Calculated properties

r2SCAN run on YPS (space group #62), at 300 K finished: frequency below which heat is carried in 100 nm grains (50%) = 96 cm-1, frequency below which heat is carried in 100 nm grains (90%) = 187 cm-1
HSE06 run on Cu₃Ga₃SiSe₈ (space group #81), Cr dopant on a Cu site (Cr_Cu), site 1a at 0 0 0 finished: transition level above valence band (+1/0) = 0.88 eV, transition level below conduction band (+1/0) = 1.10 eV
B3LYP run on BaY2ZnO5 (space group Pnma) finished: formation energy = -3.15 eV per atom
r2SCAN run on BaSrAl₄O₈ (space group #44) finished: largest Pockels coefficient = 0.84 pm/V, largest n3r = 4.03 pm/V, largest n3r over the permittivity along the field = 0.40 pm/V